Task: estimate the DFT (PBEsol) result for rhombohedral Bi2Sc2AlN5 [R3m].
Answer: volume of the conventional unit cell (hexagonal axes, 30 atoms) 377.3 Å³

Q: What does HSEsol give for rhombohedral RbNa2Au3Bi2 [R-3m]?
A: The volume of the conventional unit cell (hexagonal axes) is 659.0 Å³, the number of formula units Z is 3 and the volume per atom is 27.46 Å³.

Task: estimate the PET-OMat-S (machine-learned potential) result for trigonal TiVCN [P3m1].
Answer: volume of the conventional unit cell 38.12 Å³ and number of atoms in the cell 4

Q: What does PET-OMat-S (machine-learned potential) give for rhombohedral Mg2CoCuO6 [R3]?
A: The volume of the conventional unit cell (hexagonal axes) is 293.5 Å³, the number of formula units Z is 3 and the volume per atom is 9.782 Å³.

Q: What does HSE06 hybrid DFT give for orthorhombic Hf2ZrTiN4 [Pmmm]?
A: The volume of the conventional unit cell is 89.05 Å³ and the number of atoms in the cell is 8.

Task: estimate the r2SCAN meta-GGA result for trigonal Ti5Cu3Al2 [P3m1].
Answer: volume of the conventional unit cell (10 atoms) 152.4 Å³

Q: What does DFT (PBEsol) give for PdNiV [P4/nmm]?
A: The volume of the conventional unit cell (Z = 2) is 79.59 Å³ and the volume per atom is 13.27 Å³.

Task: estimate the DFT (PBEsol) result for orthorhombic ZrHfPd2 [Cmmm].
Answer: volume of the conventional unit cell (8 atoms) 143.6 Å³ and volume per atom 17.95 Å³